Computed values

According to full matrix elements in PBEsol, on HSE06's bands, zinc-blende aluminium nitride has a hole mobility calculated with full matrix elements of 26 cm²/(V s).